At the r2SCAN level, CuZn5Ga (C2/m) (no spin) shows a crystal density of 7.50 g/cc, a cohesive energy (E<sub>coh</sub>) of 1.99 eV per atom and a density of states at the Fermi level of 0.24 per eV per atom.